DFT results

r2SCAN+U run on tetragonal bismuth nickel iridium oxide BiNiIrO₆ (space group P4₂nm) finished: ΔE_f = -1.06 eV/atom
r2SCAN+D3(BJ) run on monoclinic C₆H₈P₂O₄S (space group P2₁/m) finished: ΔE_f = -0.33 eV/atom
r²SCAN run on Ti2Sn3 (space group Cmce) finished: ΔE_f = -0.30 eV/atom
r2SCAN+rVV10 run on monoclinic copper neptunium chloride CuNpCl₆ (space group C2/m) finished: ΔE_f = -1.64 eV/atom
r²SCAN run on monoclinic BaVO₆As (space group P2₁/c) finished: ΔE_f = -2.39 eV/atom
HSE06 run on MgZn2N2 (space group P-3m1) finished: ΔE_f = -0.20 eV/atom
PBE run on monoclinic barium gallium selenide Ba₂GaSe₄ (space group P2₁/c) finished: ΔE_f = -1.45 eV/atom
r2SCAN+rVV10 run on tetragonal ordered Fr₂Te₀.₅Se₀.₅ (space group P4/mmm) finished: ΔE_f = -1.18 eV/atom
r2SCAN+rVV10 run on monoclinic LiSO₃Cl (space group C2/m) finished: ΔE_f = -1.60 eV/atom
r²SCAN run on hexagonal La-Al-Sn compound La₅Al₅Sn (space group P6̄m2) finished: ΔE_f = -0.58 eV/atom
r²SCAN run on orthorhombic Al₂In₂P₃Sb (space group Pmm2) finished: ΔE_f = -0.42 eV/atom
r²SCAN run on monoclinic Ba(IO₃)₂·H₂O (space group C2/c) finished: ΔE_f = -1.11 eV/atom [observed: formation enthalpy -316 kcal/mol for Ba(IO3)2(H2O), or -1.142 eV/atom (298 K)]
r2SCAN+rVV10 run on trigonal vanadium chromium nitride VCrN (space group P3̄1m), 2 + 2 superlattice finished: ΔE_f = -0.72 eV/atom
r²SCAN run on kuramite SnCu₃S₄ finished: ΔE_f = -0.43 eV/atom
r²SCAN run on NbPt6Zn (space group P4/mmm) finished: ΔE_f = -0.61 eV/atom
r²SCAN run on orthorhombic AlSi₄C₄N (space group Cmc2₁) finished: ΔE_f = -0.55 eV/atom
r²SCAN run on rhombohedral Y-Pd-Cu-Ga compound YPd₄CuGa₂ (space group R3̄m) finished: ΔE_f = -0.65 eV/atom
r²SCAN run on monoclinic MoKO₃F (space group P2₁/m) finished: ΔE_f = -2.42 eV/atom
r2SCAN+rVV10 run on monoclinic AsOF (space group P2₁) finished: ΔE_f = -1.74 eV/atom
PBEsol+D3(BJ) run on orthorhombic NbAg₃Se₂Te₂ (space group Fmm2) (remark: doubtful: it relaxed to a cell whose proportions differ from the given one's by over 8%) finished: ΔE_f = -0.01 eV/atom
HSE06 run on tetragonal La-Zn-Al compound LaZn₂Al₂ (space group I4/mmm) (remark: doubtful: it includes the strain energy of another functional's geometry) finished: ΔE_f = -0.50 eV/atom
r2SCAN+U run on triclinic CaCr₄P₄O₁₆ (space group P1) finished: ΔE_f = -2.47 eV/atom
r²SCAN run on V2Pd9Bi (space group P4/mmm) finished: ΔE_f = -0.25 eV/atom
HSEsol run on rhombohedral calcium nitride Ca₂N (space group R3̄m) finished: ΔE_f = -0.81 eV/atom
r2SCAN+rVV10 run on tetragonal silver bismuth oxide Ag₂Bi₂O₃ (space group I4/mmm) finished: ΔE_f = -0.40 eV/atom
r2SCAN+rVV10 run on KPS2 (space group Cc) finished: ΔE_f = -0.78 eV/atom
r²SCAN run on BaSr2ZnTe4 (space group P2/m) finished: ΔE_f = -1.46 eV/atom
r²SCAN run on monoclinic TiSmO₃Cl (space group C2/m) finished: ΔE_f = -3.38 eV/atom
r²SCAN run on trigonal hafnium titanium carbide HfTi₂C₂ (space group P3m1) finished: ΔE_f = -0.85 eV/atom
r²SCAN run on tetragonal Cd₁₂Ge₁₇B₈O₅₈ (space group P4̄) finished: ΔE_f = -1.87 eV/atom
HSE06 run on cubic rubidium niobium fluoride RbNbF₃ (space group Pm3̄m) (remark: doubtful: the cells may be in different spin or electronic states, so their differences needn't come from the stated change) finished: ΔE_f = -2.06 eV/atom
r²SCAN run on orthorhombic Fe-Pt-Al compound Fe₂Pt₃Al (space group Cmmm) finished: ΔE_f = -0.58 eV/atom